Calculated properties

compound & space group & method & result \\
\hline
Pt$_{2}$RhCr & I-4m2, no. 119 & r2SCAN & energy above hull 53 meV/atom; cohesive energy 5.33 eV/atom; states at Fermi level 1.06 per eV per atom; unenhanced Sommerfeld coefficient 10.00 mJ/(mol K²); density 15.71 g/cm³; formation energy with spin-orbit coupling -0.255 eV/atom \\
Sn$_{2}$Pd$_{3}$Ca$_{2}$ & C2/m, no. 12 & r2SCAN & energy above hull 77 meV/atom; cohesive energy 4.01 eV/atom; states at Fermi level 0.36 per eV per atom; unenhanced Sommerfeld coefficient 6.02 mJ/(mol K²); density 6.90 g/cm³; formation energy with spin-orbit coupling -0.718 eV/atom \\
NiIrMo$_{2}$ & Pmmm, no. 47 & PET-OMAD-S (machine-learned potential) & lowest optical phonon at the zone centre (negative if imaginary) 122.1 cm⁻¹; mean linear thermal expansion coefficient at 300 K 7.658 10⁻⁶/K; mean Grüneisen parameter at 300 K 2.241; heat capacity at constant pressure at 300 K 95.56 J/(mol K); entropy at 298.15 K 126.56 J/(mol K) \\
ScGd$_{3}$O$_{6}$ & Cmc2$_{1}$, no. 36 & r2SCAN, quasi-harmonic to first order, at constant pressure, with the electrons' part, if any & heat capacity at constant pressure at 300 K by r2SCAN 206 J/(mol K) \\